Compound & Symmetry & Theory & Result \\
\hline
La$_2$ZnRhO$_6$ & R-3 & DFT-r2SCAN & volume scaling exponent of the magnetic moment 0.13; K 168 GPa \\
Tb11Ni4In9 & Cmmm & DFT-r2SCAN & ΔH$_f$ -0.63 eV/atom \\